Computed values

compound; space group; measured; functional; isochoric heat capacity CV at T = 50 K [J/(mol K)]; isochoric heat capacity CV at T = 100 K [J/(mol K)]; isochoric heat capacity CV at T = 200 K [J/(mol K)]; isochoric heat capacity CV at T = 298 K [J/(mol K)]; isochoric heat capacity CV at T = 600 K [J/(mol K)]; isochoric heat capacity CV at T = 1000 K [J/(mol K)]
RbZnBP2O8; P-1, #2; -; r²SCAN; 47; 91; 156; 202; 274; 303
YCoGe; Pnma, #62; -; r²SCAN; 19.2; 48.6; 66.6; 70.8; 73.8; 74.4
YB12; Fm-3m, #225; -; r²SCAN; 6; 32; 101; 166; 265; 300
LiMnF4·H2O; Pnma; -; r2SCAN+U; 24.3; 72.0; 131.4; 160.2; 190.8; 202.5
Ga2TeSeS; Cc; -; r2SCAN+rVV10; 43.5; 80.0; 107.5; 116.0; 122.5; 124.0
AlVO4; C2/m, #12; -; r²SCAN; 6.0; 29.4; 74.4; 101.4; 133.2; 143.4
RuP2O7; P-1, #2; -; r²SCAN; 18; 55; 115; 155; 212; 234
CsSH; I4/m, #87; -; r2SCAN+rVV10; 30.6; 43.8; 54.0; 59.4; 65.1; 68.7
β-ReO2; -; ReO2 (phase not stated): heat capacity = 54.4 J/(mol K) (298 K); r²SCAN; 4.5; 17.1; 38.7; 52.2; 67.5; 72.0
α-CaAlF5; -; -; r²SCAN; 21.7; 60.2; 113.4; 139.3; 163.8; 170.8
MgAlCrS4; Imma, #74; -; r²SCAN; 18.2; 66.5; 128.8; 151.2; 168.0; 172.2
Fe2PdO5; C2/c, #15; -; r2SCAN+U; 14.4; 52.0; 114.4; 148.8; 184.0; 193.6